## Al6TiZr in Fm-3m, cubic
PBEsol with the coupling to phonons results
Sommerfeld coefficient γ: 12.60 mJ/(mol K²)

## AgPtPd2 in Cmmm, orthorhombic
PBEsol with the coupling to phonons results
Sommerfeld coefficient γ: 12.09 mJ/(mol K²)

## LiZrOsSn in F-43m
PBEsol with the coupling to phonons results
Sommerfeld coefficient γ: 17.72 mJ/(mol K²)

## CaBa2Si in P4/nmm, tetragonal
PBEsol with the coupling to phonons results
Sommerfeld coefficient γ: 7.00 mJ/(mol K²)

## Zr6BiSb in Pm-3
PBEsol with the coupling to phonons results
Sommerfeld coefficient γ: 59.42 mJ/(mol K²)

## Pd3Al2 in I4/mmm
PBEsol with the coupling to phonons results
Sommerfeld coefficient γ: 4.71 mJ/(mol K²)

## BeY2Ge2 in P4/mbm, tetragonal
PBEsol with the coupling to phonons results
Sommerfeld coefficient γ: 5.15 mJ/(mol K²)

## AlZnLi2 in F-43m, cubic
PBEsol with the coupling to phonons results
Sommerfeld coefficient γ: 2.93 mJ/(mol K²)

## PtLaSi in I41md, tetragonal
PBEsol with the coupling to phonons results
Sommerfeld coefficient γ: 8.57 mJ/(mol K²)

## AlPdHf4 in I422, tetragonal
PBEsol with the coupling to phonons results
Sommerfeld coefficient γ: 33.31 mJ/(mol K²)

## Y4Sn3Si in Amm2
PBEsol with the coupling to phonons results
Sommerfeld coefficient γ: 13.65 mJ/(mol K²)

## Al3CuSc3Ge2 in P-62m, hexagonal
PBEsol with the coupling to phonons results
Sommerfeld coefficient γ: 13.40 mJ/(mol K²)

## Ti2AsSe in P-6m2, hexagonal
PBEsol with the coupling to phonons results
Sommerfeld coefficient γ: 9.40 mJ/(mol K²)

## La2TeI2 in R-3m, rhombohedral
PBEsol with the coupling to phonons results
Sommerfeld coefficient γ: 9.05 mJ/(mol K²)

## SnBa in Cmcm, orthorhombic
PBEsol with the coupling to phonons results
Sommerfeld coefficient γ: 1.91 mJ/(mol K²)

## PdAsS in Pmn21
PBEsol with the coupling to phonons results
Sommerfeld coefficient γ: 6.52 mJ/(mol K²)